First-principles data

DFT-r2SCAN run on Al2Rh4CrSc (space group P4/mmm, #123) finished: product of resistivity and electron mean free path along the least favourable axis = 48.8 ×10⁻¹⁶ Ω m²
DFT-HSE06 run on SrAuO2 (space group C2/m), -1% uniaxial strain along [010] finished: effective mass of electrons = 0.54 m_e
r2SCAN+U run on MnBa3Sb2O9 (space group P-3m1, #164) finished: rms vibrational amplitude of barium in the c direction at 298 K = 0.076 angstrom, root-mean-square displacement of barium perpendicular to the c axis at 298 K = 0.075 angstrom, rms vibrational amplitude of manganese in the c direction at 298 K = 0.070 angstrom, root-mean-square displacement of manganese perpendicular to the c axis at 298 K = 0.069 angstrom, rms vibrational amplitude of antimony in the c direction at 298 K = 0.052 angstrom, root-mean-square displacement of antimony perpendicular to the c axis at 298 K = 0.052 angstrom
DFT-r2SCAN run on Ga4Pd2RuY (space group R-3m, #166) finished: free-carrier plasma frequency = 4.21 eV, v_F,rms = 5.22 ×10⁵ m/s, interconnect figure of merit ρλ = 16.1 ×10⁻¹⁶ Ω m², smallest intraband plasma frequency = 2.30 eV, ω_p,max = 4.89 eV, ρ × λ (best axis) = 12.1 ×10⁻¹⁶ Ω m²
r2SCAN+rVV10 with HSE06 band edges run on ordered W0.875Mo0.125Se2 (space group P-6m2, #187), V_{Mo} center finished: emission bandwidth at 300 K for electron capture by a center of charge 0 = 0.18 eV
DFT-r2SCAN run on HfNi5P2 (space group Immm) finished: interband contribution to ε_2 at 0.5 eV = 76, interband contribution to ε_2 at 0.75 eV = 41, interband contribution to ε_2 at 1 eV = 29, interband contribution to ε_2 at 1.25 eV = 24, interband contribution to ε_2 at 1.5 eV = 21, interband contribution to ε_2 at 2 eV = 17
DFT-r2SCAN run on AlNi2Mg2 (space group Immm, #71) finished: heat of formation = -0.29 eV atom⁻¹
DFT-r2SCAN run on Ga2CuMg (space group R3m, #160) finished: interband contribution to ε_2 at 3 eV = 15, interband contribution to ε_2 at 5 eV = 4.4
r2SCAN + spin-orbit coupling run on Ca2MgWO6 (space group P21/c), electrons finished: absolute Seebeck coefficient S(T = 600 K) at doping level N = 1e+18 cm⁻³ = -745 uV/K, absolute Seebeck coefficient S(T = 600 K) at doping level N = 1e+19 cm⁻³ = -547 uV/K, absolute Seebeck coefficient S(T = 600 K) at doping level N = 1e+20 cm⁻³ = -353 uV/K, absolute Seebeck coefficient S(T = 600 K) at doping level N = 1e+21 cm⁻³ = -182 uV/K
DFT-r2SCAN run on Ir0.492Al0.508 (space group Fm-3m, #225), random solid solution finished: heat of formation = -0.59 eV atom⁻¹
DFT-HSE06 run on PbTiZrN2 (space group Cmcm, #63), same cell size and shape as ZrTiPbO2 finished: minimum optical phonon frequency ω_min at the Γ point (imaginary modes negative) = 41.21 cm⁻¹
r2SCAN+rVV10 shifted to the HSE06 gap run on Sb5O7I (space group P-62c) finished: E_onset (direct absorption, α = 1/μm) = 3.68 eV, computed absorption onset energy minus bandgap = 0.21 eV, E_onset (direct absorption, α = 10/μm) = 4.11 eV, linear absorption coefficient (direct transitions, 589 nm) = 0.00 per μm, theoretical maximum power conversion efficiency of a 0.5 μm thick solar cell from direct absorption = 0.7 %